DFT results

When ZnBeGe2N4 (I-4) is calculated with phonons at Γ and the response to a field (r2SCAN), the ε_static as supplied to AMSET is 9.7 and the effective polar optical phonon energy is 95 meV.